DFT results

monoclinic Cs2NpBr8 in C2/m by r2SCAN+rVV10 shifted to the HSE06 gap -> calculated onset above band gap 0.11 eV, onset of direct absorption at 10 per μm 3.42 eV, direct absorption at 589 nm 0.00 per μm, efficiency of an ideal solar cell 0.5 μm thick by direct absorption 5.9 %
monoclinic Sb2O2(CO3) in Cm by r2SCAN+rVV10 -> elastic constant (C46) 11.9 GPa
rutile tin dioxide in P4_2/mnm, +2.4% biaxial strain in the (110) plane by HSE06 -> calculated band gap 2.28 eV; vs lab value: SnO2 (P42/mnm): band gap = 3.5 eV (n-type electrode)
tetragonal Sc2NiGa in P4/mmm by PBEsol -> elastic constant C13 84.70 GPa, elastic constant C33 123.5 GPa, elastic constant C44 60.89 GPa, Poisson's ratio (Hill average) 0.304, longitudinal speed of sound in a polycrystal 5.450 km/s, transverse speed of sound in a polycrystal 2.890 km/s
C28H24HgN2O2S2 in P-1 by r2SCAN+rVV10 -> electron mass (at 19° from the normal to the ab plane) 14 m_e, electron mass (at 21° from a) 21 m_e, electron mass (at 7° from b) 42 m_e
monoclinic La3RhAuO in P2_1/m by r²SCAN -> width of hyperbolic range 0.00 eV, mean interband ε2 from 800 to 2500 nm 29
GeSiO4 in I41md, +2% uniaxial strain along [110] by rigid-ion Morse (force field) -> energy relative to the unstrained cell 3.688 meV/atom, uniaxial stress, positive in tension 6.528 GPa
rhombohedral WCr2Rh9 in R3m by r²SCAN -> net spin moment (with spin-orbit coupling) 0.45 μB per formula unit